Simulation summary

Calculations on Ru₈CoRhNi₆ (space group Cm) with r2SCAN (remark: another spin order may be lower) yield a magnetic moment of 2.28 μB/formula unit.
Calculations on CaNiPt₃S₅O₃ (space group Cm) with r2SCAN+rVV10 (remark: not the ground state) yield a magnetic moment of 2.00 μB/formula unit.
With PBE+U, we obtain for KTl2NiF6 (space group C2/m) (remark: another spin order may be lower) a net magnetic moment of 3.0 μB per formula unit.
With PBEsol, we obtain for Co₂HfWO₈ (space group Amm2) (remark: not the ground state) a total spin moment of 8.00 μB per formula unit.
With r2SCAN, we obtain for anatase HfO2 (space group I41/amd) a total spin moment of 0.00 μB per formula unit.
With r2SCAN, we obtain for Nd₂WO₆ (space group I4₁/acd) (remark: 4f moments left out) a net magnetic moment per formula unit of 0.00 μB.
Calculations on NpP (space group Fm-3m) with PBEsol yield a total magnetic moment per formula unit of 3.51 μB.
With HSE12, we obtain for BaFePtP₂ (space group F222) a magnetic moment per formula unit of 0.00 μB.